| compound | space group | method | remark | result | experimental value |
|---|---|---|---|---|---|
| LuH2Br | R-3m, No. 166 | rVV10 | - | elastic constant C13 10.61 GPa; elastic constant C33 52.90 GPa; elastic constant C44 9.80 GPa; Poisson's ratio (Hill average) 0.264 | - |
| Cs2SnCl2At2 | I4/mmm | PBEsol | - | elastic constant C13 4.50 GPa; elastic constant C33 25.08 GPa; elastic constant C44 0.52 GPa; Poisson's ratio (Hill average) 0.369 | - |
| BaAu | P6_3/mmc, No. 194 | PBEsol | - | elastic constant C13 25.38 GPa; elastic constant C33 83.26 GPa; elastic constant C44 14.12 GPa; Drude plasma energy (mean over directions) 3.842 eV; Drude plasma energy (in the basal plane) 2.933 eV; Drude plasma energy (along c) 5.203 eV | - |
| Fr2TiH6 | P-3m1 | PBEsol | - | elastic constant C13 8.07 GPa; elastic constant C33 14.78 GPa; elastic constant C44 10.09 GPa; Poisson's ratio (Hill average) 0.237; longitudinal speed of sound in a polycrystal 2.265 km/s; transverse speed of sound in a polycrystal 1.330 km/s | - |
| Y2Se2Te | P-3m1, No. 164 | PBEsol | - | elastic constant C13 46.75 GPa; elastic constant C33 79.18 GPa; elastic constant C44 35.43 GPa; Poisson's ratio (Hill average) 0.360; longitudinal speed of sound in a polycrystal 3.854 km/s; transverse speed of sound in a polycrystal 1.800 km/s | - |
| Zn2SeTe | P3m1, No. 156 | PBEsol | - | elastic constant C13 32.43 GPa; elastic constant C33 110.4 GPa; elastic constant C44 20.82 GPa; Poisson's ratio (Hill average) 0.305; longitudinal speed of sound in a polycrystal 4.013 km/s; transverse speed of sound in a polycrystal 2.124 km/s | - |
| In2GaAl3P6 | P3m1, No. 156 | PBEsol | - | elastic constant C13 41.10 GPa; elastic constant C33 162.1 GPa; elastic constant C44 32.74 GPa; Poisson's ratio (Hill average) 0.282; Vickers hardness (empirical estimate) 6.051 GPa; longitudinal speed of sound in a polycrystal 6.080 km/s | - |
| AlB2N2P | I-4m2, No. 119 | PBEsol | - | elastic constant C13 137.0 GPa; elastic constant C33 397.0 GPa; elastic constant C44 199.2 GPa; Poisson's ratio (Hill average) 0.195; Vickers hardness (empirical estimate) 25.10 GPa; longitudinal speed of sound in a polycrystal 11.71 km/s | - |
| dimanganese phosphide | P4/nmm, No. 129 | PBEsol | not the ground state | elastic constant C13 99.29 GPa; elastic constant C33 344.8 GPa; elastic constant C44 102.4 GPa; largest spin moment on one atom 2.151 μB; Poisson's ratio (Hill average) 0.295 | Mn2P (hexagonal, P-62m): ordered moment 1.68 μB (for Mn, 4.2 K, Mn II site) |
| ThOI2 | R3m, No. 160 | rVV10 | - | elastic constant C13 11.28 GPa; elastic constant C33 41.77 GPa; elastic constant C44 8.21 GPa; Poisson's ratio (Hill average) 0.306 | - |
| Mg2SeTe | R-3m, No. 166 | WC | - | elastic constant C13 31.07 GPa; elastic constant C33 97.56 GPa; elastic constant C44 38.36 GPa; Poisson's ratio (Hill average) 0.223; longitudinal speed of sound in a polycrystal 4.737 km/s; transverse speed of sound in a polycrystal 2.827 km/s | - |
| TiIn | P4/mmm, No. 123 | r2SCAN | - | elastic constant C13 75.86 GPa; elastic constant C33 160.6 GPa; elastic constant C44 87.91 GPa; Poisson's ratio (Hill average) 0.250; longitudinal speed of sound in a polycrystal 5.201 km/s; transverse speed of sound in a polycrystal 3.003 km/s | - |
| HfIr | P4/mmm, No. 123 | r2SCAN | - | elastic constant C13 186.8 GPa; elastic constant C33 348.4 GPa; elastic constant C44 72.56 GPa; Poisson's ratio (Hill average) 0.355; longitudinal speed of sound in a polycrystal 4.230 km/s; transverse speed of sound in a polycrystal 2.007 km/s | - |
| Mg2LaBiO6 | R-3, No. 148 | HISS | - | elastic constant C13 86.41 GPa; elastic constant C33 251.6 GPa; elastic constant C44 69.94 GPa; Poisson's ratio (Hill average) 0.279; longitudinal speed of sound in a polycrystal 6.381 km/s; transverse speed of sound in a polycrystal 3.533 km/s | - |
| Ga2Al4P3As3 | P3m1, No. 156 | r2SCAN | - | elastic constant C13 36.47 GPa; elastic constant C33 178.2 GPa; elastic constant C44 39.43 GPa; Poisson's ratio (Hill average) 0.253; Vickers hardness (empirical estimate) 7.320 GPa; longitudinal speed of sound in a polycrystal 6.359 km/s | - |
| Mg2PtPd | P4/mmm, No. 123 | PBEsol | - | elastic constant C13 106.6 GPa; elastic constant C33 141.7 GPa; elastic constant C44 80.03 GPa; Poisson's ratio (Hill average) 0.308; longitudinal speed of sound in a polycrystal 4.519 km/s; transverse speed of sound in a polycrystal 2.380 km/s | - |